With r2SCAN+U, we obtain for AgCoPaO4 [Imma] an electron m* (∥ b) of 0.96 m₀, an electron effective mass along c of 1.5 m₀ and an electron effective mass along a of 1.6 m₀.